With vdW-DF3-opt2, we obtain for TaIrRhAl (space group I-4m2) a unit cell volume of 119.3 Å³ and a number of atoms in the cell of 8.
Calculations on MgZr3Ir2NiIn2 (space group Amm2) with DFT (LDA) yield a unit cell volume (18 atoms) of 315.9 Å³.
With PBEsol+D3(BJ), we obtain for Zn4SeS3 (space group P-43m) a unit cell volume (8 atoms) of 155.3 Å³.
With DFT-r2SCAN, we obtain for SrMgZn2O4 (space group I-42m, no. 121) a unit cell volume of 203.0 Å³ and a number of atoms in the cell of 16.